PBEsol+DMFT predicts that monoclinic CaYCo<sub>2</sub>Ge<sub>2</sub> (C2/m, monoclinic) has a Sommerfeld constant of 14.694 mJ/(mol K²). harmonic phonons (r2SCAN+U, with PBEsol+U's Born charges) gives orthorhombic V<sub>5</sub>O<sub>6</sub>(BO<sub>3</sub>) (Cmc2<sub>1</sub>, orthorhombic) a vibrational contribution to the entropy at T = 298 K from r2SCAN with a Hubbard U correction of 246 J/(mol K), a harmonic isochoric heat capacity at 298 K from r2SCAN with a Hubbard U correction of 262 J/(mol K), a lowest phonon frequency at cell-doubling wave vectors (r2SCAN+U, negative if imaginary) of 60 cm-1, a r2SCAN+U top-to-bottom frequency ratio of the first phonon gap (1 if gapless) of 1.01, a highest Γ-point phonon frequency without LO-TO splitting (r2SCAN+U) of 1352 cm-1 and a largest imaginary phonon frequency (r2SCAN+U, reported as negative, 0 if none) of 0 cm-1. DFT-r2SCAN gives MnNi9Ga2 (P4/mmm) a distance to the convex hull of 6 meV atom⁻¹, a cohesive energy (E<sub>coh</sub>) of 4.48 eV per atom, a density of states at the Fermi level of 0.57 per eV per atom, an unenhanced Sommerfeld coefficient γ of 16.1 mJ/(mol K²) and a density ρ of 9.00 g/cm3. DFT-r2SCAN gives monoclinic Sr<sub>2</sub>ZnAsN (P2<sub>1</sub>/m, monoclinic) a C<sub>v</sub>(50 K) of 38.5 J/(mol K), a C<sub>v</sub>(100 K) of 78.0 J/(mol K), a C<sub>v</sub>(200 K) of 105.5 J/(mol K), a C<sub>v</sub>(298 K) of 114.5 J/(mol K), a C<sub>v</sub>(600 K) of 122.0 J/(mol K) and a C<sub>v</sub>(1000 K) of 123.5 J/(mol K). DFT-r2SCAN gives EuMgGa3 (I-4m2) a distance to the convex hull of 0.0 meV atom⁻¹, a cohesive energy (E<sub>coh</sub>) of 2.98 eV per atom, a density of states at the Fermi level of 0.32 per eV per atom, an unenhanced Sommerfeld coefficient γ of 3.80 mJ/(mol K²) and a density ρ of 6.09 g/cm3. DFT-r2SCAN gives trigonal Hf<sub>3</sub>CN<sub>2</sub> (P-3m1, trigonal) a distance to the convex hull of 18 meV atom⁻¹, a cohesive energy (E<sub>coh</sub>) of 7.71 eV per atom, a density of states at the Fermi level of 0.26 per eV per atom, an unenhanced Sommerfeld coefficient γ of 3.66 mJ/(mol K²), a density ρ of 13.37 g/cm3 and a ΔE<sub>f</sub> with SOC of -1.662 eV per atom. PBEsol+DMFT predicts that tetragonal Zr<sub>3</sub>Fe<sub>2</sub>Cu (P4/mmm, tetragonal) has a Sommerfeld constant of 12.846 mJ/(mol K²). DFT-r2SCAN predicts that CuAu-ordered GaAlAs2 (P-4m2) has a C<sub>v</sub>(50 K) of 23.2 J/(mol K), a C<sub>v</sub>(100 K) of 52.0 J/(mol K), a C<sub>v</sub>(200 K) of 80.8 J/(mol K), a C<sub>v</sub>(298 K) of 90.0 J/(mol K), a C<sub>v</sub>(600 K) of 97.2 J/(mol K) and a C<sub>v</sub>(1000 K) of 98.8 J/(mol K). DFT-r2SCAN gives Ca6MgNi2 (Immm) a distance to the convex hull of 45 meV atom⁻¹, a cohesive energy (E<sub>coh</sub>) of 2.65 eV per atom, a density of states at the Fermi level of 0.74 per eV per atom, an unenhanced Sommerfeld coefficient γ of 15.66 mJ/(mol K²) and a density ρ of 2.37 g/cm3. DFT-r2SCAN predicts that La2PdGe (Amm2) has a distance to the convex hull of 33 meV atom⁻¹, a cohesive energy (E<sub>coh</sub>) of 4.86 eV per atom, a density of states at the Fermi level of 0.33 per eV per atom, an unenhanced Sommerfeld coefficient γ of 3.16 mJ/(mol K²) and a density ρ of 7.08 g/cm3. PBEsol+DMFT predicts that cubic Laves phase HfCo<sub>2</sub> has a Sommerfeld constant of 16.680 mJ/(mol K²). DFT-r2SCAN predicts that PdSn2 with In on 2 of 16 Sn sites has a relative formation volume of -6.96 %, a heat of formation of -0.440 eV/atom and an E<sub>hull</sub> (compound itself excluded from the hull) of -0.011 eV/atom. DFT-r2SCAN gives orthorhombic Sc<sub>2</sub>ZrP (Cmcm, orthorhombic) a distance to the convex hull of 17 meV atom⁻¹, a cohesive energy (E<sub>coh</sub>) of 5.18 eV per atom, a density of states at the Fermi level of 0.55 per eV per atom, an unenhanced Sommerfeld coefficient γ of 5.16 mJ/(mol K²) and a density ρ of 4.39 g/cm3. PBEsol+DMFT gives RuN2 (Pnnm) a Sommerfeld constant of 3.873 mJ/(mol K²). PBEsol+DMFT predicts that a slab cut parallel to the (111) plane of titanium trialuminide (TiAl3) (about 11 Å thick) has a Sommerfeld constant of 3.704 mJ/(mol K²). r2SCAN+rVV10 predicts that melt-quenched amorphous silicon barium boron oxynitride (Ba/(Si+Ba+B) = 0.35, B/(Si+Ba+B) = 0.27, N/(N+O) = 0.19) (remark: a learned potential made the glass) has a vibrational entropy (300 K) of 2.31 k_B per atom and an E<sub>ZPE</sub> of 92.8 meV atom⁻¹. DFT-r2SCAN gives Mg5NiAg2 (Pbam) a distance to the convex hull of 50 meV atom⁻¹, a cohesive energy (E<sub>coh</sub>) of 2.48 eV per atom, a density of states at the Fermi level of 0.37 per eV per atom, an unenhanced Sommerfeld coefficient γ of 6.96 mJ/(mol K²) and a density ρ of 4.61 g/cm3. DFT-r2SCAN predicts that YSc3Zr2N6 (C2/m) has a distance to the convex hull of 35 meV atom⁻¹, a cohesive energy (E<sub>coh</sub>) of 6.76 eV per atom, a density of states at the Fermi level of 0.20 per eV per atom, an unenhanced Sommerfeld coefficient γ of 5.5 mJ/(mol K²) and a density ρ of 5.61 g/cm3. r2SCAN+rVV10 predicts that monoclinic La<sub>4</sub>CN (P2/m, monoclinic) has a distance to the convex hull of 3 meV atom⁻¹, a cohesive energy (E<sub>coh</sub>) of 5.55 eV per atom, a density of states at the Fermi level of 0.63 per eV per atom, an unenhanced Sommerfeld coefficient γ of 8.94 mJ/(mol K²) and a density ρ of 6.08 g/cm3. r2SCAN+rVV10 predicts that melt-quenched amorphous In-Te-Sb (33.3 at.% Te and 16.7 at.% Sb, balance In) (remark: a learned potential made the glass) has a vibrational entropy (300 K) of 6.16 k_B per atom and an E<sub>ZPE</sub> of 16.3 meV atom⁻¹. DFT-r2SCAN predicts that hexagonal ScMnSi (P-62m, hexagonal) has a C<sub>v</sub>(50 K) of 9.9 J/(mol K), a C<sub>v</sub>(100 K) of 35.1 J/(mol K), a C<sub>v</sub>(200 K) of 59.7 J/(mol K), a C<sub>v</sub>(298 K) of 67.2 J/(mol K), a C<sub>v</sub>(600 K) of 72.9 J/(mol K) and a C<sub>v</sub>(1000 K) of 74.1 J/(mol K). DFT-r2SCAN predicts that monoclinic La<sub>8</sub>PtCu<sub>2</sub> (C2/m, monoclinic) has a distance to the convex hull of 39 meV atom⁻¹, a cohesive energy (E<sub>coh</sub>) of 4.36 eV per atom, a density of states at the Fermi level of 0.88 per eV per atom, an unenhanced Sommerfeld coefficient γ of 22.9 mJ/(mol K²), a density ρ of 7.21 g/cm3 and a ΔE<sub>f</sub> with SOC of -0.274 eV per atom. DFT-r2SCAN gives cubic MgCoRhGe (F-43m, cubic) a distance to the convex hull of 126 meV atom⁻¹, a cohesive energy (E<sub>coh</sub>) of 4.27 eV per atom, a density of states at the Fermi level of 0.23 per eV per atom, an unenhanced Sommerfeld coefficient γ of 2.16 mJ/(mol K²) and a density ρ of 8.09 g/cm3. DFT-r2SCAN gives tetragonal Ti<sub>2</sub>Pd<sub>9</sub>Au (P4/mmm, tetragonal) a distance to the convex hull of 0.0 meV atom⁻¹, a cohesive energy (E<sub>coh</sub>) of 4.64 eV per atom, a density of states at the Fermi level of 0.47 per eV per atom, an unenhanced Sommerfeld coefficient γ of 13.3 mJ/(mol K²), a density ρ of 11.5 g/cm3 and a ΔE<sub>f</sub> with SOC of -0.498 eV per atom. PBEsol+DMFT predicts that LaCo2Ga2B (P4/mmm) has a Sommerfeld constant of 30.564 mJ/(mol K²). DFT-r2SCAN predicts that orthorhombic BaSrAu<sub>10</sub> (Pmmm, orthorhombic) has a distance to the convex hull of 0.0 meV atom⁻¹, a cohesive energy (E<sub>coh</sub>) of 3.66 eV per atom, a density of states at the Fermi level of 0.38 per eV per atom, an unenhanced Sommerfeld coefficient γ of 10.7 mJ/(mol K²), a density ρ of 13.95 g/cm3 and a ΔE<sub>f</sub> with SOC of -0.491 eV per atom. DFT-r2SCAN gives tetragonal Lu<sub>2</sub>Ni<sub>3</sub>P<sub>4</sub> (P-4m2, tetragonal) a distance to the convex hull of 16 meV atom⁻¹, a cohesive energy (E<sub>coh</sub>) of 5.09 eV per atom, a density of states at the Fermi level of 0.29 per eV per atom, an unenhanced Sommerfeld coefficient γ of 6.12 mJ/(mol K²) and a density ρ of 8.25 g/cm3. PBEsol+DMFT predicts that Zr2TiSe3Te3 (P3m1) has a Sommerfeld constant of 6.093 mJ/(mol K²). DFT-r2SCAN gives monoclinic ScHfCo (C2/m, monoclinic) a distance to the convex hull of 112 meV atom⁻¹, a cohesive energy (E<sub>coh</sub>) of 5.20 eV per atom, a density of states at the Fermi level of 0.71 per eV per atom, an unenhanced Sommerfeld coefficient γ of 4.98 mJ/(mol K²), a density ρ of 8.38 g/cm3 and a ΔE<sub>f</sub> with SOC of -0.168 eV per atom. DFT-r2SCAN predicts that cubic HfTaRu<sub>2</sub> (Fm-3m, cubic) has a distance to the convex hull of 56 meV atom⁻¹, a cohesive energy (E<sub>coh</sub>) of 7.32 eV per atom, a density of states at the Fermi level of 0.76 per eV per atom, an unenhanced Sommerfeld coefficient γ of 7.16 mJ/(mol K²), a density ρ of 14.37 g/cm3 and a ΔE<sub>f</sub> with SOC of -0.602 eV per atom. DFT-r2SCAN gives tetragonal La<sub>2</sub>IrPd<sub>3</sub>As<sub>4</sub> (P-4m2, tetragonal) a distance to the convex hull of 105 meV atom⁻¹, a cohesive energy (E<sub>coh</sub>) of 4.81 eV per atom, a density of states at the Fermi level of 0.34 per eV per atom, an unenhanced Sommerfeld coefficient γ of 8.1 mJ/(mol K²), a density ρ of 9.29 g/cm3 and a ΔE<sub>f</sub> with SOC of -0.927 eV per atom. PBEsol+DMFT gives cubic ZrCoNiIn (F-43m, cubic) a Sommerfeld constant of 21.204 mJ/(mol K²).